Simulation summary

With r2SCAN meta-GGA, we obtain for hexagonal Y6FeGe2 in P-62m (remark: metallic, and in good metals electrons carry most of the heat) a ratio of bulk to shear moduli (K/G) of 1.63, a longitudinal speed of sound of 4.64 km/s, a S-wave velocity VS of 2.69 km/s, a Debye sound velocity vD of 2.99 km/s, a ΘD of 302 K and a minimum lattice thermal conductivity of 0.64 W/m-K.